Computed values

With r²SCAN with the coupling to phonons, we obtain for L12 InAg3 an electronic heat capacity coefficient γ_el (r2SCAN functional) of 3.70 mJ/(mol K²).
With r²SCAN with the coupling to phonons, we obtain for La2Pt4Ga3 [Cmce] an electronic heat capacity coefficient γ_el (r2SCAN functional) of 24.10 mJ/(mol K²).